Q: What does LAK give for Sn₂Sc₆N [Fm3̄m, no. 225]?
A: The conventional cell volume (Z = 4) is 749.2 Å³ and the volume per atom is 20.81 Å³.

Task: estimate the rVV10 result for V₂Te [P4/nmm, no. 129].
Answer: conventional cell volume 112.9 Å³, number of formula units Z 2 and volume per atom 18.82 Å³

Q: What does MEAM (force field) give for CuNi [C2/m, no. 12]?
A: The conventional cell volume is 90.78 Å³ and the number of atoms in the cell is 8.

Q: What does rev-vdW-DF2 give for NiFeCl₆ [P3̄1m, no. 162] (remark: doubtful)?
A: The conventional cell volume is 171.6 Å³ and the number of formula units Z is 1.